Computed values

At the r2SCAN level, orthorhombic Pd8Ga2Sn (#71) shows a cell volume V (Z = 2) of 341.9 Å³.

According to LDA, orthorhombic In2Ga4PAs5 (#25) has a cell volume of 281.4 Å³ and a number of atoms in the cell of 12.

At the r2SCAN level, hexagonal Zr5Sb3As (#193) shows a unit-cell volume (18 atoms) of 383.6 Å³.

At the HSE06 level, orthorhombic SrLi2Pd (#63) shows a unit cell volume (16 atoms) of 384.6 Å³.

According to r2SCAN+rVV10, cubic Cs2LiCrCl6 (#225) has a unit-cell volume (40 atoms) of 1002 Å³.

According to r2SCAN, rhombohedral BaHfP2 (#166) has a unit-cell volume (hexagonal axes) of 294.9 Å³, a number of formula units Z of 3 and a volume per atom of 24.58 Å³.

According to rVV10, SrMgAl4 (P6/mmm) has a unit cell volume of 135.3 Å³ and a number of formula units Z of 1.

At the PET-OMAD-S (machine-learned potential) level, tetragonal Cs2CuAlI6 (#123) shows a volume of the unit cell of 355.8 Å³ and a number of formula units Z of 1.

At the r2SCAN level, Sr2YO3 (C2/m) shows a volume of the conventional unit cell of 189.2 Å³ and a number of atoms in the cell of 12.

At the r2SCAN level, orthorhombic RbSrBr3 (#62) shows a conventional cell volume of 775.6 Å³ and a number of atoms in the cell of 20.

According to optB88-vdW, trigonal In2CF2 (#164) has a volume of the conventional unit cell (Z = 1) of 68.99 Å³.

At the SevenNet-l3i5 (machine-learned potential) level, tetragonal Rb2AgZrOF5 (#107) shows a unit cell volume of 383.2 Å³ and a number of atoms in the cell of 20.

At the LDA level, 1T-PtSe2 (P-3m1) (remark: doubtful: it relaxed to a cell whose proportions differ from the given one's by over 8%) shows a unit cell volume (Z = 1) of 57.97 Å³.

According to r2SCAN, orthorhombic Ca2PF (#62) has a cell volume (Z = 4) of 373.3 Å³ and a volume per atom of 23.33 Å³.

According to r2SCAN+rVV10, triclinic IrTa2O7 (#1) has a cell volume V of 230.2 Å³ and a number of formula units Z of 2.

At the LDA level, tetragonal TaTiC2 (#123) shows a volume of the conventional unit cell of 41.03 Å³, a number of atoms in the cell of 4 and a volume per atom of 10.26 Å³.

According to SCAN, rhombohedral Al2NP (#160) has a unit cell volume (hexagonal axes) of 179.3 Å³, a number of formula units Z of 3 and a volume per atom of 14.94 Å³.

At the r2SCAN+U level, orthorhombic TlFeOF2 (#74) shows a unit cell volume (Z = 4) of 271.4 Å³.

According to rev-vdW-DF2, cubic BS (#225) has a unit cell volume of 85.44 Å³, a number of atoms in the cell of 8 and a volume per atom of 10.68 Å³.

At the HSE12s level, ZrTi5C4 (P3m1) shows a volume of the unit cell of 126.4 Å³, a number of formula units Z of 1 and a volume per atom of 12.64 Å³.

According to r2SCAN, orthorhombic FeCo14Ni (#38) has a volume of the unit cell (32 atoms) of 345.0 Å³ and a volume per atom of 10.78 Å³.

At the PBEsol level, rhombohedral TiTa2MoO6 (#146) shows a conventional cell volume (hexagonal axes) of 328.6 Å³ and a number of formula units Z of 3.

According to SCAN, ZB GaAs has a unit-cell volume (8 atoms) of 181.8 Å³ and a volume per atom of 22.73 Å³.

At the MACE-MPA-0 (machine-learned potential) level, tetragonal SnSiO4 (#82) shows a unit cell volume (12 atoms) of 223.2 Å³.